According to HSE06, interstitial N in amorphous InGaZnO4 (mean over sites) (remark: this method failed its lab check; a learned potential made the glass; often metastable) has a (-2/-1) CTL above the VBM of 3.71 eV, a (-2/-1) CTL below the CBM of -1.02 eV, a (-3/-2) CTL above the VBM of 2.78 eV, a (-3/-2) CTL below the CBM of -0.09 eV, a (-3/-1) CTL above the VBM of 3.24 eV and a (-3/-1) CTL below the CBM of -0.55 eV. According to r²SCAN+rVV10 with HSE06 band edges, a vacancy on the S sublattice in rubidium protactinium sulfide RbPaS$_3$ (Pm$\bar{3}$m) (remark: further charges may be stable) has an unpaired electron number in the q = +2 state of 0.00 and an unpaired electron number in the q = +1 state of 1. According to r²SCAN with HSE06 band edges, a vacancy on the O sublattice in copper indium gallium oxide Cu$_2$InGaO$_4$ (P$\bar{3}$m1) (Wyckoff position 2d (1/3, 2/3, 0.1), most favorable growth conditions for the defect) (remark: further charges may be stable) has a defect formation enthalpy with the Fermi energy at midgap of 2.44 eV. According to r²SCAN shifted to the HSE06 gap with spin–orbit coupling, Tl$_3$Pb$_2$SbS$_6$ (C2/m) has a static index of refraction (electronic only) of 3.54, a high-frequency dielectric constant of 12.6, a 589 nm refractive index of 3.39, a double refraction at long wavelengths of 0.176, a Δn at 589 nm of 0.375 and a direct optical absorption onset E$_{onset}$ at 1 μm⁻¹ of 0.88 eV. At the r2SCAN level, LaZnPO (R-3m) shows a m$_e$* in the ab plane of 0.23 m₀ and an electron effective mass m$_e$* along the c direction of 3.5 m₀. At the HSE06 level, Y3LuS4Te2 (P-1) (P-1 order with 36% unlike pairs) shows a calculated band gap E$_g$ of 2.58 eV. According to r²SCAN+rVV10, the cesium potassium yttrium bromide Cs2KYBr6 (P2_1/c, monoclinic) has a shortest Y–Br bond length of 2.78 Å, a shortest K–Br bond length of 3.14 Å and a shortest Cs–Br bond length of 3.60 Å. At the r²SCAN, against HSE06's band edges level, a Ni substitutional on Cu in copper niobium oxide CuNbO$_3$ (C2/m) shows a donor level below the CBM of 1.07 eV, an energy separation between the deepest defect level and the nearest band edge of 1.07 eV, an acceptor level above the VBM of 1.77 eV, a classical capture barrier height in the configuration coordinate diagram of 0.39 eV and an acceptor-related emission peak energy of 0.76 eV. At the r2SCAN level, Tb$_4$Mg$_3$Co$_2$ intermetallic (P2/m) shows a plasma frequency ω$_p$ of 1.99 eV, a Fermi velocity v$_F$ (rms) of 2.37 ×10⁵ m/s, a bulk resistivity × electron mean free path of 32.6 ×10⁻¹⁶ Ω m², a minimum unscreened plasma frequency of 1.63 eV, an ω$_p$,max of 2.44 eV and a ρλ product along the best axis of 25.2 ×10⁻¹⁶ Ω m². According to AM05, Au$_8$Ag$_3$ intermetallic (C2/m) has a mean density of states in a window of roughly ±0.4 eV centred on E$_F$ of 0.263 states/eV per atom. At the r²SCAN+U level, Ba$_2$Co(OH)$_6$ (P2$_1$/c) shows an rms vibrational amplitude of Ba in the a direction at 298 K of 0.108 Å, a root mean square displacement (RMSD) of Ba along the crystallographic b axis at 298 K of 0.110 Å, a root mean square atomic displacement (Ba, ∥ c, 298 K) of 0.104 Å, an rms vibrational amplitude of Co in the a direction at 298 K of 0.104 Å, a root mean square displacement (RMSD) of Co along the crystallographic b axis at 298 K of 0.105 Å and a root mean square atomic displacement (Co, ∥ c, 298 K) of 0.097 Å. According to r²SCAN+rVV10 with HSE06 band edges, tetragonal CdZnTe$_2$(100) [zincblende (110)] on a cubic HfPdSn(110) substrate has a valence band step from HfPdSn to CdZnTe$_2$ of -1.02 eV and a conduction band step from HfPdSn to CdZnTe$_2$ of -0.0695 eV.